Ga4AsP3 [P-43m]; PBEsol; unit cell volume 165.7 Å³; number of formula units Z 1; volume per atom 20.71 Å³